Simulation summary

- Co4HfNbSi4 (#65): r²SCAN volume of the conventional unit cell (Z = 2) 256.3 Å³
- InBi (#216): HISS volume of the conventional unit cell 300.1 Å³, number of formula units Z 4
- K4Mg2OsTaO6F6 (#123): r²SCAN volume of the conventional unit cell 748.2 Å³, number of atoms in the cell 60, volume per atom 12.47 Å³
- TaMo2B2 (#127): PBEsol volume of the conventional unit cell (10 atoms) 116.0 Å³
- Cu2TaNb3Sb6 (Fmm2): PET-OMAD-S (machine-learned potential) volume of the conventional unit cell 925.0 Å³, number of formula units Z 4
- AgAl3P2Se2 (P-4m2): PET-OMAD-S (machine-learned potential) volume of the conventional unit cell 177.6 Å³, number of atoms in the cell 8
- Sc8SnSi3N2 (#38): PBEsol volume of the conventional unit cell 508.2 Å³, number of formula units Z 2
- Ti3Pb (#221): WC volume of the conventional unit cell 71.74 Å³, number of atoms in the cell 4
- HfZr2NbN4 (#156): r²SCAN+SOC volume of the conventional unit cell 92.51 Å³, number of atoms in the cell 8
- CaAg2Au3 (#191): r²SCAN volume of the conventional unit cell (Z = 1) 123.8 Å³
- Mn2FeNiSb2 (#115): r²SCAN volume of the conventional unit cell 105.4 Å³, number of formula units Z 1
- Sc6Mg2ON (Fm-3m): r²SCAN volume of the conventional unit cell (Z = 4) 727.6 Å³, volume per atom 18.19 Å³